First-principles data

At the Boltzmann equation in the hybrid HSE06 level, RuMgLaSrO6 (Pc, No. 7) (remark: without scattering by spins) shows a ratio of the best direction's lattice thermal conductivity to the worst's at 300 K by the Boltzmann equation in HSE06 of 1.21, a lattice thermal conductivity in its worst direction at 300 K by the Boltzmann equation in HSE06 of 3.14 W/(m K) and a mean lattice thermal conductivity in HSE06 at 300 K of 3.44 W/(m K).